First-principles data

PET-MAD-S 1.6 (machine-learned potential) predicts that La2Mg (I4/mmm, tetragonal) has a V/N of 32.7 Å³/atom.

r2SCAN gives CSi3Zr5 (P63/mcm, hexagonal) a V/N of 17.3 Å³/atom.